DFT results

| formula | symmetry | case | functional | interstitial hydrogen binding energy [eV] | change in cell volume induced by one extra hydrogen atom [Å3] |
|---|---|---|---|---|---|
| Fe5Pt3 | No. 65 | H_i center | r²SCAN | -0.27 | 1.1 |